Computed values

Y$_{3}$Sc$_{2}$InN$_{6}$ (yttrium scandium indium nitride) (space group Cmmm) / HSE / unit-cell volume (24 atoms): 317.4 Å³ / volume per atom: 13.22 Å³
Sb4 Se3 (space group Pnma) / HSE06+D3 / unit-cell volume: 812.6 Å³ / number of formula units Z: 4